[r2SCAN meta-GGA] tetragonal Mg2IrZn6 [P42/mnm]: volume-specific absorption cross-section σ_abs/V of a small sphere in H₂O (400–700 nm) = 14 μm²/μm³, volume-specific absorption cross-section σ_abs/V of a small sphere in H₂O (700–1350 nm) = 3.3 μm²/μm³
[r²SCAN+rVV10] PdAuBi4 [I4/mcm]: volume-specific absorption cross-section σ_abs/V of a small sphere in H₂O (400–700 nm) = 11 μm²/μm³, volume-specific absorption cross-section σ_abs/V of a small sphere in H₂O (700–1350 nm) = 3.6 μm²/μm³
[r2SCAN meta-GGA] hexagonal ScCo3Ge2 [P6/mmm]: volume-specific absorption cross-section σ_abs/V of a small sphere in H₂O (400–700 nm) = 17 μm²/μm³, volume-specific absorption cross-section σ_abs/V of a small sphere in H₂O (700–1350 nm) = 4.4 μm²/μm³
[r2SCAN meta-GGA] Sr3Pd2Ga3 [Cmcm]: volume-specific absorption cross-section σ_abs/V of a small sphere in H₂O (400–700 nm) = 30 μm²/μm³, volume-specific absorption cross-section σ_abs/V of a small sphere in H₂O (700–1350 nm) = 5.6 μm²/μm³
[r2SCAN meta-GGA] cubic Ta6RhSn [Pm-3]: volume-specific absorption cross-section σ_abs/V of a small sphere in H₂O (400–700 nm) = 12 μm²/μm³, volume-specific absorption cross-section σ_abs/V of a small sphere in H₂O (700–1350 nm) = 2.8 μm²/μm³
[r²SCAN+rVV10] monoclinic ordered Ba0.5Ca0.5Sb2 [Pm]: volume-specific absorption cross-section σ_abs/V of a small sphere in H₂O (400–700 nm) = 11 μm²/μm³, volume-specific absorption cross-section σ_abs/V of a small sphere in H₂O (700–1350 nm) = 3.2 μm²/μm³
[r2SCAN meta-GGA] ZrTiSbAs [P63mc]: volume-specific absorption cross-section σ_abs/V of a small sphere in H₂O (400–700 nm) = 13 μm²/μm³, volume-specific absorption cross-section σ_abs/V of a small sphere in H₂O (700–1350 nm) = 5.6 μm²/μm³
[r2SCAN meta-GGA] Ce2Ir2Pb [P4/mbm]: volume-specific absorption cross-section σ_abs/V of a small sphere in H₂O (400–700 nm) = 11 μm²/μm³, volume-specific absorption cross-section σ_abs/V of a small sphere in H₂O (700–1350 nm) = 3.3 μm²/μm³